DFT results

formula & space group & method & remark & formation energy per atom [eV/atom] \\
\hline
Tl$_3$SbO & Cm, No. 8 & r2SCAN+rVV10 & - & -0.40 \\
Sr$_4$Hg$_5$La & P4/mmm, No. 123 & r2SCAN+rVV10 & - & -0.59 \\
CsK$_3$H$_4$O$_4$ & P1, No. 1 & DFT (PBEsol) & - & -1.36 \\
Nb$_2$CAs MAX phase & - & BEEF-vdW & - & -0.62 \\
SrRu$_3$O$_9$ & P$\bar{3}$m1, No. 164 & DFT (r2SCAN) & - & -1.36 \\
SrLaTe$_2$ & R$\bar{3}$m, No. 166 & r2SCAN+rVV10 & - & -1.90 \\
SnWS$_2$Se$_2$ & P$\bar{3}$m1, No. 164 & PET-OMat-S (machine-learned potential) & doubtful: it includes the strain energy of another functional's geometry & -0.27 \\
Ti2NbH7 & P-3m1 & DFT (r2SCAN) & - & -0.34 \\
CeHfO$_4$ & I4$_1$/a, No. 88 & DFT (r2SCAN) & - & -3.69 \\
TbTiVN$_4$ & P2$_1$2$_1$2$_1$, No. 19 & DFT (r2SCAN) & - & -1.54 \\
HfTi$_2$O$_6$ & C2/m, No. 12 & DFT (r2SCAN) & - & -3.44 \\
K$_4$Rh$_3$IrS$_8$ & R$\bar{3}$m, No. 166 & DFT (r2SCAN) & - & -0.93 \\
Na2SrZrF8 & I-4 & DFT (r2SCAN) & - & -3.78 \\
Sc4SnTe3 & Pm-3m & DFT (r2SCAN) & - & -1.18 \\
Ti4TaIr3 & I4/mmm & PET-OMat-S (machine-learned potential) & - & -0.70 \\
Zn$_2$In$_2$S$_5$ & R3m, No. 160 & r2SCAN+rVV10 & - & -0.78 \\